crystal & space group & theory & volume of the conventional unit cell [Å³] & number of formula units Z & volume per atom [Å³] \\
\hline
Ti$_{2}$CrPt & Fm$\bar{3}$m, No. 225 & DFT (r2SCAN) & 231.7 & 4 & 14.48 \\